We ran PBE on CsRb (P4/mmm) and found that its volume of the conventional unit cell is 206.7 Å³, its number of atoms in the cell is 2 and its volume per atom is 103.3 Å³. When Ga4(O2)F10 (C2/m) is calculated with r2SCAN+rVV10, the volume of the unit cell (32 atoms) is 369.6 Å³. We ran PBEsol on CsKO2 (C2/c) and found that its volume of the unit cell (16 atoms) is 356.2 Å³. When Sc2InGaN4 (R3m) is calculated with vdW-DF3-opt1, the cell volume V (hexagonal axes, 24 atoms) is 267.4 Å³. We ran PET-OMat-S (machine-learned potential) on SrFe2As2 (I4/mmm) and found that its cell volume V (Z = 2) is 184.0 Å³. When Zr10Ni4Pt6In6Sb3Te (P1) is calculated with r2SCAN, the volume of the conventional unit cell is 621.6 Å³ and the number of formula units Z is 1. We ran PET-OMAD-S (machine-learned potential) on Ga2AlBN4 (P-42m) and found that its unit cell volume is 76.68 Å³, its number of atoms in the cell is 8 and its volume per atom is 9.585 Å³. When ScYOsMg (F-43m) is calculated with PBEsol, the volume of the conventional unit cell is 314.8 Å³ and the number of atoms in the cell is 16. We ran r2SCAN+rVV10 on GeI2 (P-3m1) and found that its volume of the unit cell (9 atoms) is 320.4 Å³ and its volume per atom is 35.60 Å³. We ran rVV10 on rock-salt InP (Fm-3m) and found that its volume of the unit cell (Z = 4) is 174.1 Å³ and its volume per atom is 21.77 Å³. We ran r2SCAN+rVV10 on Re4As6S3 (R3m) and found that its volume of the conventional unit cell (hexagonal axes) is 725.8 Å³ and its number of atoms in the cell is 39. When MnCo2Al4 (R-3m) is calculated with PET-OMat-S (machine-learned potential), the unit-cell volume (hexagonal axes, Z = 3) is 282.6 Å³.